Calculated properties

Task: estimate the LDA result for ScAuGe [P63mc].
Answer: ΔH_f -0.83 eV per atom

Q: What does r²SCAN give for monoclinic NaLa(SeO3)2 [P21/c, No. 14]?
A: The ΔH_f is -1.91 eV per atom.

Task: estimate the r²SCAN result for monoclinic Sc6AsN2S3 [C2/m, No. 12].
Answer: ΔH_f -1.95 eV per atom

Task: estimate the r²SCAN result for orthorhombic Ir3Si4 [Pnma, No. 62].
Answer: ΔH_f -0.71 eV per atom

Task: estimate the vdW-DF2 result for monoclinic KEuGeS4 [P21, No. 4].
Answer: ΔH_f -1.24 eV per atom

Q: What does r²SCAN give for tetragonal YScSn [I4/mmm, No. 139]?
A: The ΔH_f is -0.76 eV per atom.

Q: What does LDA give for triclinic C9H7P3 [P-1, No. 2] (remark: doubtful: it includes the strain energy of another functional's geometry)?
A: The ΔH_f is 0.29 eV per atom.

Q: What does optB86b-vdW give for RuIn3 [P42/mnm]?
A: The ΔH_f is -0.12 eV per atom.

Task: estimate the TM result for hexagonal Ba2CuZnAl2 [P-6m2, No. 187] (remark: doubtful: it includes the strain energy of another functional's geometry).
Answer: ΔH_f 0.01 eV per atom

Task: estimate the r²SCAN result for HfZrTa2N4 [Pmm2].
Answer: ΔH_f -1.55 eV per atom

Q: What does r²SCAN give for orthorhombic HfMnSi [Pnma, No. 62]?
A: The ΔH_f is -0.72 eV per atom.

Q: What does PBEsol give for tetragonal GaVO4 [I41/amd, No. 141]?
A: The ΔH_f is -2.08 eV per atom.

Task: estimate the r2SCAN+rVV10 result for orthorhombic Ni23Ge6Se4 [Amm2, No. 38].
Answer: ΔH_f -0.28 eV per atom

Task: estimate the AM05 result for VWRu2Ni4Si10 [C2] (remark: doubtful: it includes the strain energy of another functional's geometry).
Answer: ΔH_f -0.39 eV per atom

Q: What does r2SCAN+U give for Mn3O2F4 [C2]?
A: The ΔH_f is -2.54 eV per atom.

Q: What does r²SCAN give for tetragonal MgZnSi2N4 [I-4, No. 82]?
A: The ΔH_f is -1.20 eV per atom.

Q: What does r²SCAN give for tetragonal CrRu6Sn [P4/mmm, No. 123]?
A: The ΔH_f is 0.18 eV per atom.

Q: What does r²SCAN give for orthorhombic Y2ScZn2 [Immm, No. 71]?
A: The ΔH_f is -0.25 eV per atom.

Q: What does MS-PBEl give for tetragonal NiPdCu4Zn6 [I4/mmm, No. 139] (remark: doubtful: it includes the strain energy of another functional's geometry)?
A: The ΔH_f is -0.18 eV per atom.

Task: estimate the LDA result for monoclinic YWN3 [Pm, No. 6] (remark: doubtful: it includes the strain energy of another functional's geometry).
Answer: ΔH_f -1.28 eV per atom

Task: estimate the SCAN result for monoclinic MgGeO3 [C2/m, No. 12] (remark: doubtful: it includes the strain energy of another functional's geometry).
Answer: ΔH_f -2.41 eV per atom
In the lab, MgGeO3 (phase not stated) shows a formation enthalpy of -1208.3 kJ/mol (298 K).

Q: What does r²SCAN give for trigonal Fe2VAl [P-3m1, No. 164]?
A: The ΔH_f is -0.23 eV per atom.

Q: What does PBEsol give for Zr2PtSi2 [P4/mbm]?
A: The ΔH_f is -1.10 eV per atom.

Task: estimate the r2SCAN+rVV10 result for monoclinic NiCu6Al7 [P2/m, No. 10].
Answer: ΔH_f -0.26 eV per atom